Computed values

With Boltzmann equation in the hybrid HSE06, with Ag's mass set to 25, we obtain for NdAgO2 (R-3m) (temperature: 300, mass of: Ag, mass: 25.0) a coherence fraction κC/κL at 300 K (HSE06 phonon BTE, one element's mass changed) of 0.80 %, a proportion of heat-carrying phonon scattering due to 4-phonon interactions at 300 K (Peierls-Boltzmann equation, HSE06 hybrid functional, one element assigned a different mass) of 16.4 %, a phonon mean free path at 50% cumulative lattice thermal conductivity at 300 K (BTE, HSE06, one element's mass changed) of 190.1 nm, a κL along a at 300 K (HSE06 BTE, one element's mass changed) of 17.63 W m⁻¹ K⁻¹, a lattice thermal conductivity along the b axis at 300 K from the Boltzmann transport equation in HSE06 with the atomic mass of one element changed of 17.63 W m⁻¹ K⁻¹ and a c-axis κL at 300 K (HSE06, phonon BTE, one element's mass modified) of 18.70 W m⁻¹ K⁻¹. With r2SCAN with HSE06 band edges, we obtain for InAlAs2(110) contacted by Ca (remark: this method failed a lab check: a barrier's change between two contacts on one III–V crystal; this method failed a lab check: a barrier's change between two nitrides or other such compounds on Si or Ge) an EF − Ev at the interface of 1.34 eV.